Simulation summary

compound & space group & system & method & remark & result \\
\hline
monoclinic ZnMgCd4Se5Te & Cm & under biaxial strain of -3% in the (001) plane, other dimensions fixed & PET-OMat-S (machine-learned potential) & - & lowest optical phonon at the zone centre (negative if imaginary) 28.27 cm⁻¹ \\
rhombohedral In5PBi2Sb2 & R3m & - & MACE-MPA-0 (machine-learned potential) & - & lowest optical phonon at the zone centre (negative if imaginary) 18.82 cm⁻¹ \\
orthorhombic In5Hf3 & Pmmm & - & SevenNet-l3i5 (machine-learned potential) & - & lowest optical phonon at the zone centre (negative if imaginary) 50.82 cm⁻¹ \\
triclinic AuLa3S6 & P-1 & - & r2SCAN & - & lowest optical phonon at the zone centre (negative if imaginary) 30.75 cm⁻¹ \\
BaMg2Cu2 & I4/mmm & -1.5% uniaxial strain along [001] & PET-OMat-S (machine-learned potential) & - & lowest optical phonon at the zone centre (negative if imaginary) 91.14 cm⁻¹ \\
tetragonal AlTi2Si & P4/mmm & - & PBEsol & - & lowest optical phonon at the zone centre (negative if imaginary) 259.9 cm⁻¹ \\
trigonal Cd3MgSe4 & P3m1 & - & PBEsol & - & lowest optical phonon at the zone centre (negative if imaginary) 27.99 cm⁻¹; mean lattice thermal conductivity at 300 K 5.486 W/(m K); lattice thermal conductivity across the c axis at 300 K 5.985 W/(m K); lattice thermal conductivity along the c axis at 300 K 4.489 W/(m K); mean lattice thermal conductivity at 300 K with a single isotope of each element 5.610 W/(m K) \\
orthorhombic Ni3CoMn2Sc2 & Fmmm & - & SevenNet-l3i5 (machine-learned potential) & doubtful: it relaxed to a cell whose proportions differ from the given one's by over 8% & lowest optical phonon at the zone centre (negative if imaginary) -89.38 cm⁻¹ \\
Nb2W3Ta4 & P-3m1 & - & SevenNet-0 (machine-learned potential) & - & lowest optical phonon at the zone centre (negative if imaginary) 53.45 cm⁻¹ \\
hexagonal-diamond Ge & P63/mmc & under +1.5% shear between [0001] and [11-20] & LDA & - & lowest optical phonon at the zone centre (negative if imaginary) 51.71 cm⁻¹ \\
tetragonal CdNaCsS2 & I-4m2 & - & PBEsol & - & lowest optical phonon at the zone centre (negative if imaginary) 42.04 cm⁻¹; mean electronic relative permittivity 4.773; mean lattice thermal conductivity at 300 K 0.988 W/(m K); lattice thermal conductivity across the c axis at 300 K 1.235 W/(m K); lattice thermal conductivity along the c axis at 300 K 0.494 W/(m K); mean lattice thermal conductivity at 300 K with a single isotope of each element 0.991 W/(m K) \\
Cd2HgS2Te & Imm2 & - & r2SCAN & - & lowest optical phonon at the zone centre (negative if imaginary) 27.49 cm⁻¹ \\
La2MnCoSi6 & Amm2 & -2.25% biaxial strain in the (001) plane, other dimensions held & PBEsol & - & lowest optical phonon at the zone centre (negative if imaginary) 114.8 cm⁻¹ \\
rhombohedral Zn4CdSeTe4 & R3m & - & Stillinger-Weber (force field) & - & lowest optical phonon at the zone centre (negative if imaginary) 34.49 cm⁻¹ \\
orthorhombic VSi2 & Fddd & -1% equibiaxial strain in (100) & PBEsol & - & lowest optical phonon at the zone centre (negative if imaginary) 200.7 cm⁻¹ \\
tetragonal Ni3FeMn2 & P4/mmm & - & PBEsol & - & lowest optical phonon at the zone centre (negative if imaginary) 119.1 cm⁻¹ \\
Mg2Cd3SSe4 & Imm2 & - & PBEsol & - & lowest optical phonon at the zone centre (negative if imaginary) 35.13 cm⁻¹ \\
triclinic C7H9NO2S & P1 & under an applied pressure of 2 GPa & rVV10 & doubtful: the cell isn't fully relaxed & lowest optical phonon at the zone centre (negative if imaginary) 47.45 cm⁻¹ \\
triclinic Cd2Mg4TeSe5 & P1 & ε = +2% along [001], all other strain components zero & r2SCAN & - & lowest optical phonon at the zone centre (negative if imaginary) 44.32 cm⁻¹ \\
tetragonal Al2BaSe4 & I422 & - & PBEsol & - & lowest optical phonon at the zone centre (negative if imaginary) 34.23 cm⁻¹; mean electronic relative permittivity 5.544; mean lattice thermal conductivity at 300 K 2.242 W/(m K); lattice thermal conductivity across the c axis at 300 K 1.240 W/(m K); lattice thermal conductivity along the c axis at 300 K 4.246 W/(m K); mean lattice thermal conductivity at 300 K with a single isotope of each element 2.274 W/(m K) \\
monoclinic NiPt3Fe2 & C2/m & - & EAM (force field) & - & lowest optical phonon at the zone centre (negative if imaginary) 72.79 cm⁻¹ \\
orthorhombic MoHfGe & Pnma & +3% equibiaxial strain in (100) & PBEsol & - & lowest optical phonon at the zone centre (negative if imaginary) 75.19 cm⁻¹ \\
tetragonal CoNiTa4 & I422 & ε = +1.5% along [001], all other strain components zero & EAM (force field) & - & lowest optical phonon at the zone centre (negative if imaginary) 69.70 cm⁻¹ \\
BiTeF & P63mc & - & r2SCAN+D3(BJ)-ATM & - & lowest optical phonon at the zone centre (negative if imaginary) 10.82 cm⁻¹; mean electronic relative permittivity 8.389; long-wavelength refractive index (mean over directions) 2.896 \\
tetragonal AuSrGe3 & I4mm & - & r2SCAN & - & lowest optical phonon at the zone centre (negative if imaginary) 73.12 cm⁻¹ \\
trigonal Ga7InSe6S2 & P3m1 & +1% uniaxial deformation along [11-20] & r2SCAN+D3(BJ) & - & lowest optical phonon at the zone centre (negative if imaginary) 11.95 cm⁻¹ \\
tetragonal Al2Ga2B3Sb7 & I-4m2 & - & PBEsol & - & lowest optical phonon at the zone centre (negative if imaginary) 37.43 cm⁻¹; mean lattice thermal conductivity at 300 K 21.59 W/(m K); lattice thermal conductivity across the c axis at 300 K 26.40 W/(m K); mean lattice thermal conductivity at 300 K with a single isotope of each element 22.41 W/(m K) \\
MgPt2In & I4/mmm & +3% biaxial strain in the (001) plane & r2SCAN & - & lowest optical phonon at the zone centre (negative if imaginary) 71.37 cm⁻¹ \\
CaRhNiSn2 & I-4m2 & - & r2SCAN & - & lowest optical phonon at the zone centre (negative if imaginary) 62.53 cm⁻¹ \\
ZrSiTe & - & 2D slab, uniaxially strained by +3% along a shortest lattice vector, transverse dimensions unchanged & CHGNet 0.3.0 (machine-learned potential) & - & lowest optical phonon at the zone centre (negative if imaginary) -59.23 cm⁻¹ \\
CaRh2AlSi & I4mm & at 5 GPa & r2SCAN & - & lowest optical phonon at the zone centre (negative if imaginary) 174.4 cm⁻¹ \\
trigonal Ti5NbC6 & P-3m1 & - & PBEsol & - & lowest optical phonon at the zone centre (negative if imaginary) 111.3 cm⁻¹; resistivity from phonons at 300 K (in the basal plane) 25.22 μΩ cm; resistivity from phonons at 300 K (along c) 21.81 μΩ cm; electron-phonon coupling constant λ 0.438; electrons' mean free path at 300 K 7.396 nm \\